We ran DFT (r2SCAN) on wurtzite AlP (P63mc) and found that its frequency-pressure slope of the highest phonon mode is 5.9 cm-1/GPa, its Gruneisen parameter of the highest phonon mode is 1.21, its lowest mode Grüneisen parameter γ$_i$, excluding modes below 50 cm-1 is -1.3 and its K$_0$ is 90 GPa. Experiment gives AlP (F-43m) a bulk modulus of 95 GPa.